Computed values

| Compound | Symmetry | System | Functional | Calculated Eg^dir [eV] | observed |
|---|---|---|---|---|---|
| Al1 Sb1 | F-43m | at 8 GPa | GW (G0W0@PBE) | 3.319 | Al1 Sb1 (F-43m) at ambient pressure: smallest direct gap = 2.2 eV (Gamma-point gap) |
| chalcopyrite MgGeP2 | - | (110) slab, film 8.2 angstroms in thickness | HSE06@PBE | 1.770 | bulk MgGeP2 (sphalerite, F-43m): band gap = 2.0 eV |